DFT results

Formula  Space group  Case  Theory  Remark  Result
La3BeAlS7  P63  La on Al's site  HSE06 hybrid DFT  -  transition level above valence band (0/-2) 2.67 eV; transition level below conduction band (0/-2) 0.33 eV
LaS2  Pnma  La vacancy  HSE06 hybrid DFT  further charges may be stable  transition level above valence band (0/-2) 0.25 eV; transition level below conduction band (0/-2) 1.06 eV; transition level above valence band (-2/-3) 0.63 eV; transition level below conduction band (-2/-3) 0.67 eV